Calculated properties

* beryllium lead sulfide (BePb3S4) in #12: r2SCAN unit-cell volume 419.8 Å³, number of atoms in the cell 16
* Ce-Pt-In compound CePt2In2 in #11: r2SCAN unit-cell volume (20 atoms) 422.4 Å³
* strontium calcium cadmium oxide (SrCa2CdO4) in #166: r2SCAN unit-cell volume (hexagonal axes) 343.9 Å³, number of atoms in the cell 24
* Mg32WPt16Sn15 in Fmm2: r2SCAN unit-cell volume (Z = 4) 4977 Å³, volume per atom 19.44 Å³
* La2Pd4Pt2B in I4/mmm: r2SCAN unit-cell volume 315.7 Å³, number of formula units Z 2
* L12 Au3Pt: PBEsol unit-cell volume (4 atoms) 65.64 Å³
* sodium mercury tin selenide (Na2HgSnSe4) in #31: r2SCAN unit-cell volume (Z = 2) 498.1 Å³
* lithium potassium bismuth chloride (LiK2BiCl6) in #146: HISS unit-cell volume (hexagonal axes) 834.4 Å³, number of atoms in the cell 30
* Y-Au compound YAu2 in #74: r2SCAN unit-cell volume (12 atoms) 260.2 Å³
* CaGeO3 perovskite in #62: PBE+D3 unit-cell volume 211.2 Å³, number of formula units Z 4
* Tl2TeO3 in #50: r2SCAN unit-cell volume 1029 Å³, number of atoms in the cell 48, volume per atom 21.44 Å³
* SrAu2Zn2 in P4/nmm: PBEsol+D3(BJ) unit-cell volume (10 atoms) 200.1 Å³